Simulation summary

According to the study of adsorption in BEEF-vdW (on RPBE's structures), L12 Cu3Pt (111) has a BEEF-vdW ensemble spread of the S* binding energy of 0.21 eV.